Computed values

When K2CrNpSe4 (P2/m) is calculated with r2SCAN+rVV10, the unscreened plasma frequency is 1.11 eV, the root-mean-square Fermi velocity is 2.27 ×10⁵ m/s, the ρ0 × λ is 98.3 ×10⁻¹⁶ Ω m², the lowest plasma frequency ωp is 0.48 eV, the maximum Drude plasma frequency is 1.72 eV and the figure of merit ρλ along the optimal transport axis is 45.6 ×10⁻¹⁶ Ω m². When langasite-type La3Ga5SnO14 is calculated with DFT (r2SCAN), the CBM effective mass is 0.43 m0. We ran r2SCAN+rVV10 on Y2Sb2O (#12) and found that its unscreened plasma frequency is 1.97 eV, its root-mean-square Fermi velocity is 4.56 ×10⁵ m/s, its ρ0 × λ is 61.8 ×10⁻¹⁶ Ω m², its lowest plasma frequency ωp is 0.78 eV, its maximum Drude plasma frequency is 2.56 eV and its figure of merit ρλ along the optimal transport axis is 39.7 ×10⁻¹⁶ Ω m². When Zr2Ag3Au2 (#65) is calculated with DFT (r2SCAN), the maximum ρλ over the transport axes is 27.4 ×10⁻¹⁶ Ω m². When TiAuGa (#216) is calculated with DFT (PBEsol), the CBM effective mass is 0.69 m0. We ran DFT (r2SCAN) on Sr3Nb2As4 (#115) and found that its net spin moment is 0.00 μ_B/atom. We ran hybrid DFT (HSE06) on the C_Si defect in a-Si–O (33.3 at.% Si and 66.7 at.% O) (remark: this method missed its lab check; a learned potential made the glass; HSE06 spreads holes too much in silica) and found that its σ[ε_vert(+1→0) − E_VBM] over sites is 0.15 eV, its σ[ε_vert(-1→0) − E_VBM] over sites is 0.53 eV and its σ[ε_vert(-2→-1) − E_VBM] over sites is 1.02 eV. We ran r2SCAN+rVV10 on a-Ga0.13Te0.69Se0.18 (remark: a learned potential made the glass) and found that its density is 5.47 g cm⁻³. When CuIn2PuO8 (#2) is calculated with r2SCAN+U, the average volume per atom is 12.7 Å³/atom. When L10-ordered MnIr is calculated with DFT (r2SCAN), the Fermi-level density of states is 0.47 per eV per atom. We ran DFT (r2SCAN) on Zr2CoAs (#11) and found that its As 4p electron count per atom (filled states) is 3.8 and its EF-referenced center of mass of the occupied As 4p partial DOS is -4.08 eV. When Cs4OsO4 (I4/m) is calculated with hybrid DFT (HSE06), the calculated energy gap is 2.24 eV.